DFT results

We ran r2SCAN+rVV10 on monoclinic Ca4GeBr4 in C2/m and found that its energy above hull is 0.0 meV/atom, its cohesive energy is 3.88 eV/atom and its density is 3.39 g/cm³.
We ran r2SCAN+U on monoclinic Li2TlCrF6 in C2/c and found that its energy above hull is 28 meV/atom, its density is 4.90 g/cm³ and its formation energy with spin-orbit coupling is -2.867 eV/atom.
We ran r2SCAN+rVV10 on orthorhombic K2AuBr2Cl2 in Fmmm and found that its energy above hull is 43 meV/atom, its cohesive energy is 2.96 eV/atom, its density is 3.95 g/cm³ and its formation energy with spin-orbit coupling is -1.350 eV/atom.
We ran r2SCAN+rVV10 on monoclinic Rb3Y2SbTe6 in C2/m and found that its energy above hull is 2 meV/atom, its cohesive energy is 3.72 eV/atom, its density is 4.96 g/cm³ and its formation energy with spin-orbit coupling is -1.298 eV/atom.
When Ra3U4O12 in C2/m is calculated with r2SCAN+U, the energy above hull is 38 meV/atom and the density is 8.77 g/cm³.
We ran DFT-r2SCAN on cubic SrHfO3 in Pm-3m and found that its energy above hull is 39 meV/atom, its cohesive energy is 6.95 eV/atom, its density is 7.47 g/cm³ and its formation energy with spin-orbit coupling is -3.612 eV/atom. Experimentally, SrHfO3 (monoclinic) has a formation enthalpy of -3.787 eV/atom. Experimentally, SrHfO3 (orthorhombic perovskite, Pnma) has a density of 7.6 g/cm³.
We ran DFT-r2SCAN on monoclinic LiSr2ReN4 in P2_1/m and found that its energy above hull is 0.0 meV/atom, its cohesive energy is 5.01 eV/atom, its density is 5.92 g/cm³ and its formation energy with spin-orbit coupling is -1.016 eV/atom.
We ran r2SCAN+U on monoclinic BaCoFeCmO6 in Cm (remark: One compound that might be among its lowest competing phases, Ba2Co3FeCm2O12 (structure by analogy, space group Amm2, with 20 atoms in its primitive cell), went uncalculated, so the energy above the hull may be too low) and found that its energy above hull is 65 meV/atom.
We ran r2SCAN+rVV10 on cubic ordered CsIn0.5Ga0.5Br3 in Fm-3m and found that its energy above hull is 44 meV/atom, its cohesive energy is 3.00 eV/atom and its density is 4.45 g/cm³.
We ran r2SCAN+rVV10 on monoclinic Tl2Cu2ThTe4 in C2/m and found that its energy above hull is 15 meV/atom, its cohesive energy is 3.89 eV/atom, its density is 7.90 g/cm³ and its formation energy with spin-orbit coupling is -0.600 eV/atom.
When monoclinic K3AsF6 in P2_1/c is calculated with DFT-r2SCAN, the energy above hull is 71 meV/atom, the cohesive energy is 3.74 eV/atom and the density is 2.91 g/cm³.
We ran DFT-r2SCAN on NaCdGaF6 in P-31c and found that its energy above hull is 12 meV/atom, its cohesive energy is 3.95 eV/atom and its density is 4.57 g/cm³.
We ran r2SCAN+rVV10 on monoclinic C11H15N3O3 in P2_1 and found that its energy above hull is 278 meV/atom, its cohesive energy is 4.63 eV/atom and its density is 1.43 g/cm³.
When orthorhombic Rb2WSe4 in Pnma is calculated with r2SCAN+rVV10, the energy above hull is 0.0 meV/atom, the cohesive energy is 3.96 eV/atom, the density is 4.83 g/cm³ and the formation energy with spin-orbit coupling is -0.975 eV/atom.
When orthorhombic BaDy2CoO5 in Pnma is calculated with r2SCAN+U (remark: 4f levels left out), the energy above hull is 0.0 meV/atom, the density is 8.06 g/cm³ and the net moment without 4f moments is 0.00 μB per formula unit.
We ran DFT-r2SCAN on cubic K2HoPuO6 in Fm-3m (remark: 4f levels left out) and found that its energy above hull is 0.0 meV/atom, its density is 6.40 g/cm³ and its net moment without 4f moments is 0.00 μB per formula unit.
When hexagonal SrPdTe in P6_3/mmc is calculated with r2SCAN+rVV10, the energy above hull is 67 meV/atom, the cohesive energy is 4.26 eV/atom, the density is 6.82 g/cm³ and the formation energy with spin-orbit coupling is -1.282 eV/atom.
We ran r2SCAN+rVV10 on orthorhombic GeS and found that its energy above hull is 20 meV/atom, its cohesive energy is 3.85 eV/atom and its density is 4.12 g/cm³. Experimentally, it has a cohesive energy of 715 kJ/mol (heats of formation) and a density of 4.24 g/cm³ (single crystal, 298 K).
We ran r2SCAN+rVV10 on (SBr3)(AsF6) in P21/c and found that its energy above hull is 0.0 meV/atom, its cohesive energy is 2.96 eV/atom and its density is 3.65 g/cm³.
When monoclinic Ba2V3O8(OH) in P2_1/m is calculated with r2SCAN+U, the energy above hull is 0.0 meV/atom and the density is 4.63 g/cm³.
We ran r2SCAN+rVV10 on monoclinic C12H18N2S4 in P2_1/c and found that its energy above hull is 178 meV/atom, its cohesive energy is 4.38 eV/atom and its density is 1.50 g/cm³.
We ran r2SCAN+rVV10 on U(HPO3)2 in P-3m1 and found that its energy above hull is 6 meV/atom, its cohesive energy is 5.44 eV/atom, its density is 4.44 g/cm³ and its formation energy with spin-orbit coupling is -2.269 eV/atom.
We ran DFT-r2SCAN on K2Ga2O(BO3)2 in P321 and found that its energy above hull is 0.0 meV/atom, its cohesive energy is 5.38 eV/atom and its density is 3.16 g/cm³.
When Ca2AlVO6 in C2/m is calculated with DFT-r2SCAN, the energy above hull is 49 meV/atom, the cohesive energy is 6.06 eV/atom and the density is 4.11 g/cm³.